With r2SCAN+rVV10, we obtain for BaSn2O3 [Pca21] an in-plane me* of 0.54 m₀, an electron effective mass for density of states calculations of 2.0 m₀, a NC (300 K) of 7.3e+19 cm^-3, an energy offset of the second conduction band from the first of 0.00 eV, a hole effective mass of 1.1 m₀ and an effective hole mass in the layer plane of 0.82 m₀.

Calculations on AgW2O2F9 [P2/c] with r2SCAN+rVV10 yield an in-plane me* of 9.2 m₀, an electron effective mass for density of states calculations of 12 m₀, a NC (300 K) of 1.1e+21 cm^-3, an energy offset of the second conduction band from the first of 0.00 eV, a hole effective mass of 43 m₀ and an effective hole mass in the layer plane of 29 m₀.

With r2SCAN+U+rVV10, we obtain for Ni2(SeO3)(SeO4) [Cm] an in-plane me* of 6.1 m₀, an electron effective mass for density of states calculations of 6.9 m₀, a NC (300 K) of 4.5e+20 cm^-3, an energy separation to the next conduction band of the same spin of 0.21 eV, a hole effective mass of 6.3 m₀ and an effective hole mass in the layer plane of 6.4 m₀.

Calculations on NaBr·H₂O [Pmma] with r2SCAN+rVV10 yield an in-plane me* of 0.42 m₀, an electron effective mass for density of states calculations of 0.39 m₀, a NC (300 K) of 6.2e+18 cm^-3, an energy offset of the second conduction band from the first of 1.37 eV, a hole effective mass of 2.9 m₀ and an effective hole mass in the layer plane of 2.9 m₀.

Calculations on CuYGeSe₃ [Cmcm] with DFT (r2SCAN) yield an in-plane me* of 0.63 m₀, an electron effective mass for density of states calculations of 0.74 m₀, a NC (300 K) of 1.6e+19 cm^-3, an energy offset of the second conduction band from the first of 0.52 eV, a hole effective mass of 0.86 m₀ and an effective hole mass in the layer plane of 0.58 m₀.

With r2SCAN+rVV10, we obtain for C₄H₁₆In₂N₂Sb₂Se₇ [C2/c] an in-plane me* of 0.78 m₀, an electron effective mass for density of states calculations of 2.7 m₀, a NC (300 K) of 1.1e+20 cm^-3, an energy offset of the second conduction band from the first of 0.16 eV, a hole effective mass of 2.5 m₀ and an effective hole mass in the layer plane of 2.3 m₀.

Calculations on K₂HgN₂O₆ [C2/m] with DFT (r2SCAN) yield an in-plane me* of 2.3 m₀, an electron effective mass for density of states calculations of 2.0 m₀, a NC (300 K) of 7.2e+19 cm^-3, an energy offset of the second conduction band from the first of 0.49 eV, a hole effective mass of 3.2 m₀ and an effective hole mass in the layer plane of 2.3 m₀.

With r2SCAN+rVV10, we obtain for BiBrCl₄ [C2/c] an in-plane me* of 1.2 m₀, an electron effective mass for density of states calculations of 7.9 m₀, a NC (300 K) of 5.6e+20 cm^-3, an energy offset of the second conduction band from the first of 0.00 eV, a hole effective mass of 6.5 m₀ and an effective hole mass in the layer plane of 5.3 m₀.

With r2SCAN+rVV10, we obtain for CoVSe3 [Ama2] an in-plane me* of 2.1 m₀, an electron effective mass for density of states calculations of 5.0 m₀, a NC (300 K) of 2.8e+20 cm^-3, an energy separation to the next conduction band of the same spin of 0.00 eV, a hole effective mass of 2.8 m₀ and an effective hole mass in the layer plane of 3.3 m₀.

Calculations on RuCuBr₆ [C2/m] with r2SCAN+rVV10 yield an in-plane me* of 1.2 m₀, an electron effective mass for density of states calculations of 5.9 m₀, a NC (300 K) of 3.6e+20 cm^-3, an energy separation to the next conduction band of the same spin of 0.00 eV, a hole effective mass of 6.5 m₀ and an effective hole mass in the layer plane of 6.2 m₀.

With r2SCAN+rVV10, we obtain for tvalchrelidzeite (Hg₃SbAsS₃) an in-plane me* of 0.71 m₀, an electron effective mass for density of states calculations of 0.97 m₀, a NC (300 K) of 2.4e+19 cm^-3, an energy offset of the second conduction band from the first of 0.00 eV, a hole effective mass of 0.70 m₀ and an effective hole mass in the layer plane of 0.50 m₀.

Calculations on SnCaCl₆ [C2/m] with r2SCAN+rVV10 yield an in-plane me* of 0.62 m₀, an electron effective mass for density of states calculations of 0.72 m₀, a NC (300 K) of 1.5e+19 cm^-3, an energy offset of the second conduction band from the first of 3.77 eV, a hole effective mass of 4.8 m₀ and an effective hole mass in the layer plane of 3.7 m₀.